DFT results

We ran r2SCAN on Ca₂Ni₇P₄ (space group Pmn2₁, no. 31) and found that its total magnetic moment per atom is 0.00 Bohr magnetons per atom.

When Li₂SrNpSe₄ (space group P2/m, no. 10) is calculated with r2SCAN, the total magnetic moment per atom is 0.00 Bohr magnetons per atom.

We ran r2SCAN on La₄Mg₃Fe (space group P4/mmm, no. 123) and found that its total magnetic moment per atom is 0.00 Bohr magnetons per atom.

When TaRe₂C₂ (space group P3̄m1, no. 164) is calculated with r2SCAN, the total magnetic moment per atom is 0.00 Bohr magnetons per atom.

When Li₃Y₂AlN₄ (space group P3̄m1, no. 164) is calculated with r2SCAN, the total magnetic moment per atom is 0.00 Bohr magnetons per atom.

When C13H8Cu2N3O4 (space group Cc) is calculated with r2SCAN+rVV10, the total magnetic moment per atom is 0.00 Bohr magnetons per atom.

When TiMnH (space group P4/mmm, no. 123) is calculated with r2SCAN, the total magnetic moment per atom is 0.00 Bohr magnetons per atom.

When Ni₂MnGa (space group Fm3̄m, no. 225) is calculated with r2SCAN+D4, the total magnetic moment per atom is 1.18 Bohr magnetons per atom. When Ni2MnGa (Fm-3m) is measured, the saturation moment per atom is 1 μB (bulk samples).

When Mn3Ni5 (space group P4/mmm) is calculated with r2SCAN, the total magnetic moment per atom is 0.74 Bohr magnetons per atom.

When Yb₂CuOsO₆ (space group C2/m, no. 12) is calculated with r2SCAN, the total magnetic moment per atom is 0.00 Bohr magnetons per atom.

We ran N12 on Fe₆GaSn (space group P6̄m2, no. 187) (constrained to the Fe₆GaGe lattice) and found that its total magnetic moment per atom is 1.52 Bohr magnetons per atom.

We ran MS-B86bl on Rb2CuBr3Cl (space group Amm2) (remark: not the ground state) and found that its total magnetic moment per atom is 0.14 Bohr magnetons per atom.

We ran r2SCAN on KLi2As (space group Pmmn) and found that its total magnetic moment per atom is 0.00 Bohr magnetons per atom.

When α-palladium chloride is calculated with r2SCAN, the total magnetic moment per atom is 0.00 Bohr magnetons per atom.

We ran r2SCAN on TaNbO4 (space group I41) and found that its total magnetic moment per atom is 0.00 Bohr magnetons per atom.

We ran r2SCAN on Mg₁₄NbGa (space group Amm2, no. 38) and found that its total magnetic moment per atom is 0.00 Bohr magnetons per atom.